With GGA-PBEsol, we obtain for CaHN in I4mm an ε(0) of 15.3.